Calculated properties

compound & symmetry & case & experiment & theory & remark & result \\
\hline
Zr$_2$MoPd & #123 & - & - & r2SCAN+rVV10 & - & computed bandgap energy 0.00 eV \\
LaYNiIr & #38 & - & - & r2SCAN & - & ħω_p (intraband, unscreened) 3.99 eV; minimum unscreened ħω_p over polarizations 3.69 eV; first (lowest) plasmon energy 10.76 eV; percentage of solar radiation absorbed by an opaque slab 42 %; luminous transmittance of a 10 nm thick film 19 %; hyperbolic bandwidth 0.00 eV \\
Ag$_2$TaV$_2$Se$_6$ & #12 & - & - & r2SCAN & - & E$_{hull}$ 62 meV/atom; E$_{coh}$ 4.18 eV/atom; ρ 6.87 g/cm³; formation energy E$_f$ calculated with spin–orbit coupling (SOC) -0.705 eV/atom \\
MnTaS4 & C2/m & - & - & r2SCAN+rVV10 & - & logarithmic volume derivative of the magnetic moment 0.31; bulk modulus 31.4 GPa \\
Sm$_6$NiBr$_{10}$ & #2 & - & - & r2SCAN+rVV10 & - & m* of holes at 9° from the c-axis 0.85 m0; hole effective mass m$_h$* at 18° to the [1$\bar{1}$0] axis 2.1 m0; hole effective mass m$_h$* at 15° to the [111] axis 3.9 m0 \\
TiW$_7$ & #123 & - & - & r2SCAN & - & ρ (I ∥ a) at 300 K 5.4 μΩ cm; electrical resistivity along the c axis at 300 K 5.2 μΩ cm \\
YSbF$_8$(001) surface & #11 & top layer half a plane of F, then half a plane of F and Sb & - & r2SCAN & - & out-of-plane displacement of outer fluorine atoms (positive away from the slab centre) 0.01 angstrom \\
CuSb$_2$Xe$_2$F$_{16}$ & #14 & - & - & r2SCAN+U+rVV10 & - & nearest-neighbour bond length d(Cu–F) 1.87 angstrom; nearest-neighbour bond length d(Sb–F) 1.88 angstrom; nearest-neighbour bond length d(Xe–F) 1.94 angstrom \\
Rh$_3$InGa$_2$ & #123 & - & - & r2SCAN & - & ω$_p$ 5.18 eV; √⟨v_F²⟩ 7.42 ×10⁵ m/s; interconnect figure of merit ρλ 15.0 ×10⁻¹⁶ Ω m²; plasma frequency along the direction where it is lowest 5.00 eV; largest intraband plasma frequency 5.53 eV; electrical resistivity times electron mean free path (ρ·λ) for transport along the best axis 11.8 ×10⁻¹⁶ Ω m² \\
ilmenite cadmium metastannate & - & uniaxial [11$\bar{2}$0] strain of -1% & unstrained CdSnO3 (ilmenite, R-3): band gap 3.07 eV & PBEsol & - & computed E$_g$^dir 1.188 eV \\
UHf$_3$C$_4$ & #166 & - & - & r2SCAN & - & ΔH$_f$ -0.87 eV/atom \\
Li$_2$TlAsI$_6$ & #148 & - & - & MS2 & doubtful & m$_e$* 0.55 m0 \\
C$_2$HN$_3$PbS & #61 & - & - & r2SCAN+rVV10 & - & elastic modulus c$_{44}$ 11.6 GPa; elastic modulus c$_{55}$ 22.0 GPa; elastic modulus c$_{66}$ 5.9 GPa \\
La6OsI10 & P-1 & (010) surface, ending in I over I and LaI, from the bulk band edges & - & HSE06 & - & surface electron affinity (EA) 3.59 eV \\
Sn$_3$AsTe$_2$ & - & film, in (110) orientation,, ~12 Å thick, indexed on the ordered crystal's axes, outermost Sn replaced by Ti & - & HSE06 & - & spin polarization near the Fermi level 13.25 %; maximum site-projected spin moment 1.436 μ_B \\
Mg6In5Ga & Cmmm & - & - & r2SCAN & - & ΔH$_f$ -0.13 eV/atom \\
SiO$_2$(001) [P4$_1$2$_1$2]/cubic SnTe(100) interface & - & - & - & r2SCAN+rVV10 & - & minimum interfacial distance 2.08 angstrom \\
V3O5F & P21 & - & - & r2SCAN+U & - & EFG tensor eigenvalue V$_{zz}$ for F -7.97 ×10²¹ V/m²; (V$_{xx}$ − V$_{yy}$)/V$_{zz}$ at the F site 0.38 \\
Y$_2$MoO$_4$(SeO$_3$)$_2$ & #2 & - & - & r2SCAN & - & nearest-neighbour bond length d(Se–O) 1.69 angstrom; nearest-neighbour bond length d(Mo–O) 1.75 angstrom; nearest-neighbour bond length d(Y–O) 2.32 angstrom \\
film of B1 LiF(100) on trigonal MgBe$_2$N$_2$(10$\bar{1}$1) & - & - & - & r2SCAN+rVV10 with HSE06 band edges & - & valence-band edge of LiF above that of MgBe$_2$N$_2$ -5.74 eV; conduction-band edge of LiF above that of MgBe$_2$N$_2$ 0.681 eV \\
Ba$_3$GaSb$_3$(100) surface & #62 & top layer 3 Ba (out of Ba$_3$Sb$_3$), then 3 Sb (out of Ba$_3$Sb$_3$), 2 Ga, Ba$_3$Sb$_3$, Ba$_3$Sb$_3$, 2 Ga, Ba$_3$Sb$_3$, Ba$_3$Sb$_3$ and 2 Ga & - & r2SCAN+rVV10 & - & directionally averaged tensile surface stress 0.4 N/m \\
Ta$_6$RuRh & #139 & - & - & r2SCAN & - & reflectance at a wavelength of 450 nm 54 %; reflectance at a wavelength of 550 nm 58 %; reflectance at a wavelength of 633 nm 62 %; reflectance at a wavelength of 650 nm 63 % \\
C$_{12}$H$_{15}$ClO$_3$ & #2 & - & - & r2SCAN+rVV10 & - & average volume per atom 8.8 Å³ per atom \\
SiTe$_2$ (silicon ditelluride) & #72 & - & - & HSE06 & - & computed minimum direct band gap 0.90 eV; computed electronic band gap E$_g$ with SOC included 0.60 eV; computed direct band gap with SOC 0.93 eV \\
Ta$_2$O$_3$(TeO$_3$)$_2$ & #14 & vanadium at the Ta position, at (0.37, 0.0, 0.6) on a 4e lattice site & - & DD-RSH-CAM & further charges may be stable & charge-state transition level (-2/-4) referenced to the VBM 5.42 eV; charge-state transition level (-2/-4) under the CBM 0.43 eV \\
AlB2-type zirconium diboride & - & CB electrons & - & r2SCAN+SOC & The undoped crystal's own electrons and holes change the coefficient by 10 μV/K or more up to 10²¹ per cm³ at 300 K, up to 10²¹ at 600 K and up to 10²¹ at 900 K, and the second set's often at heavier doping and lower temperature too. Those values hang on the overlap, and on giving electrons and holes the same relaxation time. r2SCAN can close a real gap. HSE06 gives these bands no gap & Seebeck coefficient α for a doping density of 1e+18/cm³ at 600 K -23 μV/K; Seebeck coefficient α for a doping density of 1e+19/cm³ at 600 K -23 μV/K; Seebeck coefficient α for a doping density of 1e+20/cm³ at 600 K -22 μV/K; Seebeck coefficient α for a doping density of 1e+21/cm³ at 600 K -20 μV/K \\
ordered In$_{1.75}$Ga$_{0.25}$O$_3$ & #15 & Sn at the In position, at (0, 0.71, 0.25) on a 4e lattice site & - & HSE06 & - & charge-state transition level (+1/0) referenced to the VBM 2.63 eV; charge-state transition level (+1/0) under the CBM 0.02 eV \\
cubic antiperovskite Sr$_3$SnO & - & - & - & HSE06 & - & computed bandgap energy 0.22 eV \\
RbCH$_4$ & #62 & - & - & r2SCAN+rVV10 & - & average volume per atom 23.6 Å³ per atom \\
CaAgBiS$_3$ & #11 & - & - & r2SCAN shifted to the HSE06 gap & - & computed offset of the absorption onset above the band gap 0.54 eV; direct absorption onset at α = 10 μm⁻¹ 3.06 eV; linear absorption coefficient (direct transitions, 589 nm) 0.15 per μm; ideal PCE at 0.5 μm absorber thickness (direct transitions only) 12.0 % \\
Ni(001)/Pd$_2$Si(10$\bar{1}$1) stack & - & - & - & r2SCAN+rVV10 & this method failed its lab check & separation work 3.37 J/m²; adhesion work (no more than twice the surface energy of the metal) 3.37 J/m²; angle of contact 81 deg \\
Al$_8$Si(110) surface & #139 & top layer 3 Al, then Al$_2$Si & - & r2SCAN & - & directionally averaged tensile surface stress 1.7 N/m \\